First-principles data

BaNdCuO2(BO3) (P4bm), at a temperature of 600 K by r²SCAN => median speed (heat carriers along the worst direction) 2.2 km/s, median lifetime (heat carriers along the worst direction) 5.2 ps
Na2BO2(OH) (Pnma), at 300 K by r²SCAN => median speed (heat carriers) 2.7 km/s